Computed values

With r2SCAN+rVV10 with HSE06 band edges, we obtain for interstitial H in InSiS3 (C2/m) (in the growth that favours it most) (remark: further charges may be stable) a formation energy with Fermi level at valence band top (charge +1) of 0.09 eV and a formation energy with Fermi level at valence band top (charge -1) of 2.97 eV.

Calculations on Cu3Co (I4/mmm, No. 139) with DFT-LDA yield an elastic constant C12 of 168.3 GPa, an elastic constant C13 of 180.5 GPa, an elastic constant C33 of 247.5 GPa, an elastic constant C44 of 120.8 GPa, a largest spin moment on one atom of 1.192 μB and a magnetocrystalline anisotropy (positive for an easy axis) of 0.019 meV/atom.

With HSEsol, we obtain for LiF (Fm-3m) an isotropic shear modulus of 57.3 GPa, an isotropic Young's modulus of 138 GPa, an isotropic Poisson's ratio of 0.206, an elastic constant C11 of 138 GPa, an elastic constant C12 of 48.7 GPa and an elastic constant C13 of 48.7 GPa. As measured, it has a shear modulus of 45 GPa, a Young's modulus of 113 GPa (polycrystal, 298 K), a Poisson's ratio of 0.216 (NaCl structure, polycrystal, 298 K, Voigt-Reuss-Hill average of single-crystal constants, from single-crystal elastic constants), a C11 of 113.97 GPa (NaCl type, single crystal, 298 K) and a C12 of 47.7 GPa (NaCl structure).

Calculations on CaMnRhP2 (I-4m2) with r2SCAN meta-GGA yield a shear modulus of 66.1 GPa, a Young's modulus of 164 GPa, a Poisson ratio of 0.24, a density of 5.44 g/cm³, a hydrostatic bulk modulus of 107 GPa and a universal anisotropy index of 0.10.

With r2SCAN meta-GGA, we obtain for the (010) surface of Mg2C3 (C2/m) (ending in Mg2C3 over Mg2C3) a surface energy of 0.77 J/m².

Calculations on GaIr3La2 (R-3m, No. 166) with PET-OMat-S (machine-learned potential) yield an elastic constant C44 of 17.27 GPa, a Poisson's ratio (Hill average) of 0.369, a longitudinal speed of sound in a polycrystal of 3.852 km/s, a transverse speed of sound in a polycrystal of 1.753 km/s and an elastic Debye temperature of 218.9 K.

With r2SCAN+rVV10, we obtain for C18H32Cl2N12O4Zn (P-1, No. 2) an energy above hull of 160 meV/atom, a cohesive energy of 4.45 eV/atom and a density of 1.55 g/cm³.

Calculations on In5Cu2Sc4 (P2/m, No. 10) with r2SCAN meta-GGA yield a width of hyperbolic range of 0.00 eV and a mean interband ε2 from 800 to 2500 nm of 37.

Calculations on ZnTe2O5 (Pbcn, No. 60) with r2SCAN meta-GGA yield an elastic constant (C11) of 114 GPa, an elastic constant (C12) of 40.2 GPa, an elastic constant (C13) of 61.0 GPa, an elastic constant (C22) of 114 GPa, an elastic constant (C23) of 50.8 GPa and an elastic constant (C33) of 106 GPa.

Calculations on Al4NbZr (F-43m, No. 216) with r2SCAN meta-GGA yield a volume of 16.6 Å³ per atom.

Calculations on VC10O6N3H8 (C2, No. 5) with r2SCAN+rVV10 yield an energy above hull of 183 meV/atom, a cohesive energy of 5.32 eV/atom and a density of 1.95 g/cm³.

With HSE06 hybrid DFT, we obtain for TcBaO4Cl (C2/m, No. 12) a calculated least direct gap of 3.07 eV and a calculated band gap with spin-orbit coupling of 2.90 eV.

With r2SCAN+rVV10, we obtain for amorphous Al90Si10 oxide (remark: a learned potential made the glass) a density of 3.13 g/cm³.

Calculations on double perovskite OsYBa2O6 with r2SCAN meta-GGA yield a rms displacement along one axis at 298 K (Ba) of 0.084 Å, a rms displacement along one axis at 298 K (Y) of 0.058 Å, a rms displacement along one axis at 298 K (Os) of 0.049 Å and a rms displacement along one axis at 298 K (O) of 0.093 Å.

Calculations on MnZnO3 (R-3, No. 148) with HSE06 hybrid DFT yield a calculated least direct gap of 3.44 eV.

With r2SCAN and HSE06, we obtain for Ca6CoN5 (P63/mcm) a highest polar longitudinal frequency of 714 cm-1.

Calculations on C4H7I2NTe2 (Cc, No. 9) with HSE06 hybrid DFT yield a calculated smallest direct gap of 2.795 eV.

Calculations on BaSr3Ca9 (Cc) with r2SCAN meta-GGA yield a volume of 48.1 Å³ per atom.

With r2SCAN meta-GGA, we obtain for the (10-11) surface of RbMo6Se7 (R-3) an adsorption energy of whole H2O in r2SCAN of -0.81 eV.

With r2SCAN meta-GGA, we obtain for AlIn8 (I4/mmm, No. 139) (remark: doubtful) a density of states within about 0.2 eV of the Fermi level of 0.473 states/eV per atom.

With MACE-MPA-0 (machine-learned potential), we obtain for CoCdMgAs2O8 (P1, No. 1) (+0.8% (001) biaxial strain) an energy relative to the unstrained cell of 0.743 meV/atom and a mean in-plane stress, positive in tension of 1.104 GPa.

Calculations on holes in Mg3CdO4 (Pmn21) with HSE06 + spin-orbit coupling yield a highest power factor over relaxation time (300 K) of 23 ×10¹⁰ W/(m K² s), a highest power factor over relaxation time (600 K) of 35 ×10¹⁰ W/(m K² s) and a highest power factor over relaxation time (900 K) of 36 ×10¹⁰ W/(m K² s).

With r2SCAN meta-GGA, we obtain for Cr5RaSe8 (C2/m, No. 12) a field gradient Vzz (Ra) of 30.3 ×10²¹ V/m² and a field gradient's asymmetry (Ra) of 0.55.

Calculations on the point defect Ti_Ta in Ni3Ta2S8 (Pbam, No. 55) (growth conditions most conducive to defect formation) with r2SCAN with HSE06 band edges yield a formation energy with Fermi level in mid gap of 0.65 eV.